Calculated properties

compound  symmetry  functional  result
As$_{3}$La$_{2}$MgNi$_{4}$  P-4m2  DFT (r2SCAN)  lanthanum electric field gradient (V$_{zz}$) 6.60 ×10²¹ V/m²; (V$_{xx}$ − V$_{yy}$)/V$_{zz}$ at the La site 0.74; La quadrupolar coupling constant C$_{Q}$ (absolute value) 32.9 MHz; max. NQR freq. (La) 6.64 MHz; magnesium electric field gradient (V$_{zz}$) -0.48 ×10²¹ V/m²; (V$_{xx}$ − V$_{yy}$)/V$_{zz}$ at the Mg site 0.00
CuGe$_{13}$PSi$_{17}$  Pm  DFT (r2SCAN)  copper electric field gradient (V$_{zz}$) 14.8 ×10²¹ V/m²; (V$_{xx}$ − V$_{yy}$)/V$_{zz}$ at the Cu site 0.61; Cu quadrupolar coupling constant C$_{Q}$ (absolute value) 78.6 MHz; max. NQR freq. (Cu) 41.7 MHz; phosphorus electric field gradient (V$_{zz}$) -6.53 ×10²¹ V/m²; (V$_{xx}$ − V$_{yy}$)/V$_{zz}$ at the P site 0.75
AgBr$_{4}$Te  Cccm  r2SCAN+rVV10  silver electric field gradient (V$_{zz}$) 1.09 ×10²¹ V/m²; (V$_{xx}$ − V$_{yy}$)/V$_{zz}$ at the Ag site 0.05; tellurium electric field gradient (V$_{zz}$) 39.7 ×10²¹ V/m²; (V$_{xx}$ − V$_{yy}$)/V$_{zz}$ at the Te site 0.03
AgBr$_{4}$MnNa  Imma  r2SCAN+U+rVV10  manganese electric field gradient (V$_{zz}$) 0.137 ×10²¹ V/m²; (V$_{xx}$ − V$_{yy}$)/V$_{zz}$ at the Mn site 0.12; Mn quadrupolar coupling constant C$_{Q}$ (absolute value) 1.10 MHz; max. NQR freq. (Mn) 0.328 MHz
Tl3MnPu2Se6  C2/m  r2SCAN+rVV10  manganese electric field gradient (V$_{zz}$) 0.62 ×10²¹ V/m²; (V$_{xx}$ − V$_{yy}$)/V$_{zz}$ at the Mn site 0.53; Mn quadrupolar coupling constant C$_{Q}$ (absolute value) 4.98 MHz; max. NQR freq. (Mn) 1.42 MHz
MnRu2  Cmcm  DFT (r2SCAN)  manganese electric field gradient (V$_{zz}$) -0.51 ×10²¹ V/m²; (V$_{xx}$ − V$_{yy}$)/V$_{zz}$ at the Mn site 0.85; Mn quadrupolar coupling constant C$_{Q}$ (absolute value) 4.07 MHz; max. NQR freq. (Mn) 1.10 MHz
MnPaRbSe$_{4}$  P2$_{1}$/m  r2SCAN+rVV10  rubidium electric field gradient (V$_{zz}$) -2.74 ×10²¹ V/m²; (V$_{xx}$ − V$_{yy}$)/V$_{zz}$ at the Rb site 0.55; Rb quadrupolar coupling constant C$_{Q}$ (absolute value) 8.86 MHz; max. NQR freq. (Rb) 4.65 MHz; manganese electric field gradient (V$_{zz}$) -2.93 ×10²¹ V/m²; (V$_{xx}$ − V$_{yy}$)/V$_{zz}$ at the Mn site 0.60
AlFe$_{6}$Zn$_{2}$  C2/m  DFT (r2SCAN)  zinc electric field gradient (V$_{zz}$) -1.86 ×10²¹ V/m²; (V$_{xx}$ − V$_{yy}$)/V$_{zz}$ at the Zn site 0.50; Zn quadrupolar coupling constant C$_{Q}$ (absolute value) 5.48 MHz; max. NQR freq. (Zn) 1.57 MHz; aluminum electric field gradient (V$_{zz}$) -1.53 ×10²¹ V/m²; (V$_{xx}$ − V$_{yy}$)/V$_{zz}$ at the Al site 0.03
1T-ZrTe2  P-3m1  r2SCAN+rVV10  zirconium electric field gradient (V$_{zz}$) -4.24 ×10²¹ V/m²; (V$_{xx}$ − V$_{yy}$)/V$_{zz}$ at the Zr site 0.00; Zr quadrupolar coupling constant C$_{Q}$ (absolute value) 18.0 MHz; max. NQR freq. (Zr) 5.41 MHz; tellurium electric field gradient (V$_{zz}$) -2.02 ×10²¹ V/m²; (V$_{xx}$ − V$_{yy}$)/V$_{zz}$ at the Te site 0.00
AgGa$_{2}$Se$_{4}$  P-42m  r2SCAN+rVV10  selenium electric field gradient (V$_{zz}$) 9.55 ×10²¹ V/m²; (V$_{xx}$ − V$_{yy}$)/V$_{zz}$ at the Se site 0.83
C$_{18}$H$_{16}$N$_{2}$S$_{4}$  P2$_{1}$/c  r2SCAN+rVV10  nitrogen electric field gradient (V$_{zz}$) -7.30 ×10²¹ V/m²; (V$_{xx}$ − V$_{yy}$)/V$_{zz}$ at the N site 0.27; N quadrupolar coupling constant C$_{Q}$ (absolute value) 3.61 MHz; max. NQR freq. (N) 2.95 MHz
Ag$_{3}$Al$_{2}$F$_{9}$  R-3c  DFT (r2SCAN)  silver electric field gradient (V$_{zz}$) 1.04 ×10²¹ V/m²; (V$_{xx}$ − V$_{yy}$)/V$_{zz}$ at the Ag site 0.96; aluminum electric field gradient (V$_{zz}$) 1.04 ×10²¹ V/m²; (V$_{xx}$ − V$_{yy}$)/V$_{zz}$ at the Al site 0.00; Al quadrupolar coupling constant C$_{Q}$ (absolute value) 3.70 MHz; max. NQR freq. (Al) 1.11 MHz
LaMoO$_{4}$F (lanthanum fluoride molybdate)  C2/m  DFT (r2SCAN)  lanthanum electric field gradient (V$_{zz}$) -8.84 ×10²¹ V/m²; (V$_{xx}$ − V$_{yy}$)/V$_{zz}$ at the La site 0.03; La quadrupolar coupling constant C$_{Q}$ (absolute value) 44.0 MHz; max. NQR freq. (La) 9.43 MHz; molybdenum electric field gradient (V$_{zz}$) 6.91 ×10²¹ V/m²; (V$_{xx}$ − V$_{yy}$)/V$_{zz}$ at the Mo site 0.41
InSe$_{2}$Zr  C2/m  r2SCAN+rVV10  indium electric field gradient (V$_{zz}$) 9.12 ×10²¹ V/m²; (V$_{xx}$ − V$_{yy}$)/V$_{zz}$ at the In site 0.90; In quadrupolar coupling constant C$_{Q}$ (absolute value) 170 MHz; max. NQR freq. (In) 26.4 MHz; zirconium electric field gradient (V$_{zz}$) -3.22 ×10²¹ V/m²; (V$_{xx}$ − V$_{yy}$)/V$_{zz}$ at the Zr site 0.47
B$_{2}$InY$_{2}$  Cmmm  DFT (r2SCAN)  yttrium electric field gradient (V$_{zz}$) 5.19 ×10²¹ V/m²; (V$_{xx}$ − V$_{yy}$)/V$_{zz}$ at the Y site 0.16; indium electric field gradient (V$_{zz}$) -9.29 ×10²¹ V/m²; (V$_{xx}$ − V$_{yy}$)/V$_{zz}$ at the In site 0.07; In quadrupolar coupling constant C$_{Q}$ (absolute value) 173 MHz; max. NQR freq. (In) 28.9 MHz
Fe$_{2}$IrW  I-4m2  DFT (r2SCAN)  tungsten electric field gradient (V$_{zz}$) -4.71 ×10²¹ V/m²; (V$_{xx}$ − V$_{yy}$)/V$_{zz}$ at the W site 0.00